Simulation summary

- AsNO (Cc, monoclinic): HSE06+BSE binding energy Eb of the lowest-energy direct exciton 0.915 eV, lowest optically allowed excitonic transition energy 4.097 eV, real part of the complex refractive index at 589 nm with excitonic effects 2.053
- sodium cadmium gallium sulfide (NaCd2GaS4) (I-42m, tetragonal): r2SCAN meta-GGA ratio of bulk modulus to shear modulus 3.25, longitudinal speed of sound 4.32 km/s, shear sound velocity 2.02 km/s, average sound speed v_avg 2.27 km/s, characteristic Debye temperature Θ 234 K, minimum lattice contribution to the thermal conductivity 0.56 W/m·K